When Fr₂KTl₃Cl₆ [Amm2, orthorhombic] is calculated with DFT (r2SCAN), the unit cell volume (Z = 2) is 907.0 Å³.

When HgBi₂O₄ [C2/m, monoclinic] is calculated with MACE-MPA-0 (machine-learned potential), the unit cell volume is 281.1 Å³ and the number of formula units Z is 2.

When Mg2Co3Ga [R-3m] is calculated with DFT (LDA), the unit cell volume (hexagonal axes, Z = 3) is 233.9 Å³.

We ran EAM (force field) on CoNi₁₂Au₃ [P4/mmm, tetragonal] and found that its unit cell volume (Z = 1) is 192.2 Å³.